Calculated properties

Pa2Co in I4/mcm
functional: r2SCAN
unit cell volume (Z = 4): 237.6 Å³

S4Sc2Zr in P4/mmm
functional: r2SCAN
conventional cell volume: 137.3 Å³
number of atoms in the cell: 7